DFT results

When BaGdCuTeSe2 (#63) is calculated with r2SCAN+rVV10, the volume per atom is 28 Å^3/atom. We ran r2SCAN on Pu3SnC (#221) and found that its volume per atom is 24 Å^3/atom.